| formula | space group | functional | result |
|---|---|---|---|
| AlBiSrO4 | Cm | DFT (r2SCAN) | cell volume (Z = 2) 177.9 Å³ |
| Ag2Pd3Y3 | P6_3/mcm | PET-OMAD-S (machine-learned potential) | unit cell volume (Z = 2) 328.0 Å³ |
| NbRb3O8 | I-42m | hybrid DFT (HSE06) | volume of the conventional unit cell (Z = 2) 414.2 Å³ |
| L12 Ag3Mg | - | PET-OMat-S (machine-learned potential) | unit cell volume 71.80 Å³; number of atoms in the cell 4; volume per atom 17.95 Å³ |
| Fe2Ga3N5 | Imm2 | DFT (r2SCAN) | unit cell volume (Z = 2) 226.6 Å³; volume per atom 11.33 Å³ |
| Ga2In2S3Se | Cm | HSE06+D3 | unit cell volume 403.4 Å³; number of formula units Z 2 |
| CaCo2B2N | I4/mmm | DFT (r2SCAN) | volume of the unit cell 124.2 Å³; number of formula units Z 2; volume per atom 10.35 Å³ |
| Ni2RbAs2 | I4/mmm | DFT (r2SCAN) | cell volume (10 atoms) 214.4 Å³; volume per atom 21.44 Å³ |